Calculated properties

1. Pt4Zn5Ge3 (P-42m): isotropic Eliashberg theory in r2SCAN r2SCAN-based critical temperature within the isotropic Migdal–Eliashberg formalism 3.4 K
2. Zr5Ge3 (P63/mcm, no. 193): isotropic Eliashberg theory in r2SCAN r2SCAN-based critical temperature within the isotropic Migdal–Eliashberg formalism 0.0 K
3. CuBe3 (I4/mmm, no. 139): isotropic Eliashberg theory in r2SCAN r2SCAN-based critical temperature within the isotropic Migdal–Eliashberg formalism 0.3 K
4. SrPtBi (Pnma, no. 62): isotropic Eliashberg theory in r2SCAN r2SCAN-based critical temperature within the isotropic Migdal–Eliashberg formalism 0.4 K
5. Ra2CuCd (R3m): isotropic Eliashberg theory in r2SCAN r2SCAN-based critical temperature within the isotropic Migdal–Eliashberg formalism 0.0 K
6. TiIrSi (Pnma, no. 62): isotropic Eliashberg theory in r2SCAN r2SCAN-based critical temperature within the isotropic Migdal–Eliashberg formalism 8.8 K
7. TiNb10Cu (P4mm, no. 99): isotropic Eliashberg theory in r2SCAN r2SCAN-based critical temperature within the isotropic Migdal–Eliashberg formalism 16.0 K